According to band alignment (HSE06, as a correction to r2SCAN+rVV10), CdCl2 (0001) (R-3m) (against: Si) has an electron barrier height Φe from silicon calculated with the HSE06 hybrid functional of 0.44 eV, an energy barrier for hole transfer from silicon calculated with the HSE06 hybrid functional of 3.36 eV and a lowest barrier to carrier injection from silicon with the HSE06 hybrid functional of 0.44 eV.